Computed values

| Compound | Symmetry | Method | Unit cell volume [Å³] | Number of formula units Z |
|---|---|---|---|---|
| Pd₄Cu₅ | Immm, no. 71 | r2SCAN | 235.8 | 2 |